According to PBEsol, tetragonal intermetallic Mo₄Ir₃Rh (I4/mmm, no. 139) has a polycrystalline longitudinal elastic wave velocity vl of 6.180 km s⁻¹, a polycrystalline transverse sound velocity of 3.523 km s⁻¹ and a Debye temperature ΘD from the average sound velocity of 478.4 K.

Measurements on BaB6 (Pm-3m) find a Debye temperature of 824 K. At the PBEsol level, cubic BaB₆ (barium boride) (Pm3̄m, no. 221) shows a polycrystalline longitudinal elastic wave velocity vl of 8.654 km s⁻¹, a polycrystalline transverse sound velocity of 5.519 km s⁻¹ and a Debye temperature ΘD from the average sound velocity of 814.5 K.

According to PBEsol, tetragonal intermetallic CrMn₂Ni (P4/mmm, no. 123) (remark: doubtful) has a polycrystalline longitudinal elastic wave velocity vl of 5.909 km s⁻¹, a polycrystalline transverse sound velocity of 3.131 km s⁻¹ and a Debye temperature ΘD from the average sound velocity of 463.8 K.

At the PET-OMAD-S (machine-learned potential) level, GaB3P4 (Cm) shows a polycrystalline longitudinal elastic wave velocity vl of 8.677 km s⁻¹, a polycrystalline transverse sound velocity of 5.266 km s⁻¹ and a Debye temperature ΘD from the average sound velocity of 728.3 K.

According to HSE06, trigonal ordered Hf₀.₅Zr₁.₅In (P3̄m1, no. 164) has a polycrystalline longitudinal elastic wave velocity vl of 4.563 km s⁻¹, a polycrystalline transverse sound velocity of 2.485 km s⁻¹ and a Debye temperature ΘD from the average sound velocity of 293.9 K.

According to PET-OMAD-S (machine-learned potential), cubic intermetallic MgSrRh₄ (F4̄3m, no. 216) has a polycrystalline longitudinal elastic wave velocity vl of 4.504 km s⁻¹, a polycrystalline transverse sound velocity of 1.507 km s⁻¹ and a Debye temperature ΘD from the average sound velocity of 198.3 K.

At the PBEsol level, cubic Rb₂NaHgF₆ (rubidium sodium mercury fluoride) (Fm3̄m, no. 225) shows a polycrystalline longitudinal elastic wave velocity vl of 3.138 km s⁻¹, a polycrystalline transverse sound velocity of 1.279 km s⁻¹ and a Debye temperature ΘD from the average sound velocity of 167.6 K.

According to PBEsol, triclinic Ba₂SnPb₃O₆ (barium tin lead oxide) (P1, no. 1) has a polycrystalline longitudinal elastic wave velocity vl of 2.848 km s⁻¹, a polycrystalline transverse sound velocity of 1.528 km s⁻¹ and a Debye temperature ΘD from the average sound velocity of 184.3 K.